{"compound": "orthorhombic Cd7S4Te2Se", "space_group": "Imm2", "method": "DFT-r2SCAN", "unit cell volume (Z = 2) [Å³]": 795.4}
{"compound": "trigonal HfSnS2Se2", "space_group": "P3m1", "method": "PET-MAD-S 1.6+D3(BJ) (machine-learned potential)", "unit cell volume [Å³]": 146.5, "number of formula units Z": 1}
{"compound": "hexagonal NaInBiH", "space_group": "P6_3mc", "method": "DFT-HSE06", "unit cell volume [Å³]": 210.0, "number of atoms in the cell": 8, "volume per atom [Å³]": 26.25}
{"compound": "tetragonal Cd8Pb", "space_group": "I4/mmm", "method": "SOGGA", "unit cell volume (Z = 2) [Å³]": 392.0, "volume per atom [Å³]": 21.78}
{"compound": "C4H5N3O2", "space_group": "P1", "method": "rVV10", "unit cell volume (14 atoms) [Å³]": 127.4}
{"compound": "monoclinic SrGe(BO3)2", "space_group": "P2_1/c", "method": "DFT-r2SCAN", "unit cell volume (Z = 2) [Å³]": 215.4}
{"compound": "tetragonal Sc2ZrRu", "space_group": "P4/mmm", "method": "DFT-r2SCAN", "unit cell volume (Z = 1) [Å³]": 80.60}
{"compound": "orthorhombic HfZr2TiS8", "space_group": "C222", "method": "WC", "unit cell volume [Å³]": 525.3, "number of formula units Z": 2}
{"compound": "monoclinic Mg2Rh3Ga2", "space_group": "C2/m", "method": "DFT-r2SCAN", "unit cell volume [Å³]": 215.3, "number of formula units Z": 2}
{"compound": "rhombohedral HgZnSe2", "space_group": "R3m", "method": "Stillinger-Weber (force field)", "unit cell volume (hexagonal axes) [Å³]": 303.3, "number of formula units Z": 3}
{"compound": "rhombohedral InAlS3", "space_group": "R-3c", "method": "DFT-PBEsol", "unit cell volume (hexagonal axes, Z = 6) [Å³]": 571.2}
{"compound": "rhombohedral MgIn2Sb2", "space_group": "R-3m", "method": "r²SCAN+rVV10", "unit cell volume (hexagonal axes) [Å³]": 445.7, "number of atoms in the cell": 15}
{"compound": "Ce3EuO4Cl4", "space_group": "Pmm2", "method": "r²SCAN+U", "unit cell volume (12 atoms) [Å³]": 224.8}
{"compound": "monoclinic Ga2SeS4", "space_group": "C2/m", "method": "HSE06+D3(BJ)", "unit cell volume (14 atoms) [Å³]": 294.1}
{"compound": "Zn3Hg2S4Te", "space_group": "Imm2", "method": "DFT-r2SCAN", "unit cell volume [Å³]": 473.0, "number of atoms in the cell": 20, "volume per atom [Å³]": 23.65}
{"compound": "tetragonal Zr5Ru4In", "space_group": "P4/mmm", "method": "PET-OMat-S (machine-learned potential)", "unit cell volume (Z = 1) [Å³]": 185.4}
{"compound": "tetragonal Ba10Te8I9Cl3", "space_group": "P4", "method": "r²SCAN+rVV10", "unit cell volume (30 atoms) [Å³]": 1147}
{"compound": "CaMnBi2", "space_group": "P4/nmm", "method": "DFT-r2SCAN", "unit cell volume (8 atoms) [Å³]": 226.4, "volume per atom [Å³]": 28.30}
{"compound": "SnS2", "space_group": "P6222", "method": "MACE-MPA-0 (machine-learned potential)", "unit cell volume [Å³]": 337.4, "number of formula units Z": 3, "volume per atom [Å³]": 37.48}
{"compound": "CsCl-type RhAl", "method": "AM05", "unit cell volume [Å³]": 26.23, "number of atoms in the cell": 2, "volume per atom [Å³]": 13.12}
{"compound": "zinc-blende GaSb", "space_group": "F-43m", "method": "MACE-MPA-0+D3(BJ) (machine-learned potential)", "unit cell volume [Å³]": 229.8, "number of formula units Z": 4}
{"compound": "YNiGe3", "space_group": "Cmmm", "method": "r²SCANh", "unit cell volume (20 atoms) [Å³]": 354.4}
{"compound": "cubic Ba2Si", "space_group": "Fm-3m", "method": "DFT-PBE", "unit cell volume [Å³]": 513.3, "number of atoms in the cell": 12, "volume per atom [Å³]": 42.78}
{"compound": "monoclinic Ga2AlAsTe2S", "space_group": "Cm", "method": "MACE-MPA-0 (machine-learned potential)", "unit cell volume [Å³]": 391.0, "number of atoms in the cell": 14, "volume per atom [Å³]": 27.93}
{"compound": "NbV2In3", "space_group": "C2/m", "method": "DFT-HSE06", "unit cell volume (12 atoms) [Å³]": 214.6}
{"compound": "orthorhombic MnFe2Ge3", "space_group": "Cmmm", "method": "DFT-r2SCAN", "unit cell volume [Å³]": 176.3, "number of formula units Z": 2}
{"compound": "monoclinic C12H16Fe2N4O2S2", "space_group": "Cc", "method": "r²SCAN+rVV10", "unit cell volume [Å³]": 1645, "number of formula units Z": 4, "volume per atom [Å³]": 10.82}
{"compound": "rhombohedral Y4Au2ZnGa", "space_group": "R-3m", "method": "HSEsol", "unit cell volume (hexagonal axes, 24 atoms) [Å³]": 542.0}
{"compound": "triclinic Na3LiMo6Se8", "space_group": "P1", "method": "DFT-r2SCAN", "unit cell volume [Å³]": 366.8, "number of atoms in the cell": 18, "volume per atom [Å³]": 20.38}
{"compound": "corundum-type Ga2O3", "method": "MACE-MPA-0 (machine-learned potential)", "unit cell volume (hexagonal axes, 30 atoms) [Å³]": 298.8}
{"compound": "orthorhombic SrGa2Br6", "space_group": "Pnma", "method": "DFT-r2SCAN", "unit cell volume (Z = 4) [Å³]": 1172}
{"compound": "antiperovskite Fe3ZnC", "method": "DFT-r2SCAN", "unit cell volume (Z = 1) [Å³]": 55.54}